DFT results

alpha-arsenic(III) selenide, Sn on the As site (SnAs), reduced coordinates (0.37, 0.2, 0.76), position 4e
functional: r²SCAN+rVV10 with HSE06 band edges
luminescence band width at 300 K for capture of an electron by the defect with charge 0: 0.34 eV

orthorhombic Ba4RhSbO8 (space group Cmmm), N on the O site (NO), Wyckoff 8o, x = 0.25, y = 0, z = 0.26
functional: r²SCAN with HSE06 band edges
emission FWHM at 300 K for hole capture in charge state -1: 0.47 eV

Bi2In4S9 (space group P-3c1), Cr on In's site, site 4d at 1/3 2/3 0.02
functional: r²SCAN with HSE06 band edges
remark: further charges may be stable
emission FWHM at 300 K for hole capture in charge state -1: 0.32 eV

rhombohedral tribarium diarsenate (space group R-3m), interstitial H atom (H_i)
functional: r²SCAN with HSE06 band edges
emission FWHM at 300 K for hole capture in charge state -1: 0.76 eV

monoclinic Rb2SrThS4 (space group P2/m), Rb vacancy (VRb), Wyckoff position 1a (0, 0, 0)
functional: r²SCAN+rVV10 with HSE06 band edges
remark: further charges may be stable
luminescence band width at 300 K for capture of an electron by the defect with charge 0: 0.43 eV

ilmenite-type zinc tin trioxide, O self-interstitial (O_i)
functional: r²SCAN with HSE06 band edges
luminescence band width at 300 K for capture of an electron by the defect with charge +1: 0.71 eV

cubic tripotassium antimonide (space group Fm-3m), Sb vacancy (VSb)
functional: r²SCAN+rVV10 with HSE06 band edges
luminescence band width at 300 K for capture of an electron by the defect with charge +2: 0.29 eV

Ba2MgSi2O7 (space group P-421m), Si on Mg's site
functional: r²SCAN with HSE06 band edges
remark: further charges may be stable
emission FWHM at 300 K for hole capture in charge state 0: 0.87 eV

Cs2LiAl3F12 (space group R-3m), Al on Li's site
functional: r²SCAN with HSE06 band edges
remark: further charges may be stable
emission FWHM at 300 K for hole capture in charge state 0: 0.90 eV

trigonal CaAs2O6 (space group P-31m), O self-interstitial (O_i)
functional: r²SCAN with HSE06 band edges
remark: further charges may be stable
luminescence band width at 300 K for capture of an electron by the defect with charge +1: 0.80 eV

cubic calcium nitride fluoride (space group Fd-3m), Ca vacancy (VCa)
functional: r²SCAN with HSE06 band edges
luminescence band width at 300 K for capture of an electron by the defect with charge -1: 0.48 eV

monoclinic MgZn3O4 (space group Cm), Zn vacancy (VZn), Wyckoff position 2a (0.5, 0, 0.49)
functional: r²SCAN with HSE06 band edges
remark: further charges may be stable
luminescence band width at 300 K for capture of an electron by the defect with charge -1: 0.50 eV